## C18H20N2O4S2 (P-1)
r2SCAN+SOC results
valence spin splitting: 0.00 meV
valence spin splitting coefficient α: 0.00 eV Å
conduction spin splitting: 0.00 meV
conduction spin splitting coefficient α: 0.00 eV Å

## KTlS4 (P1)
r2SCAN+SOC results
valence spin splitting: 13 meV
valence spin splitting coefficient α: 0.43 eV Å
conduction spin splitting: 52 meV
conduction spin splitting coefficient α: 0.86 eV Å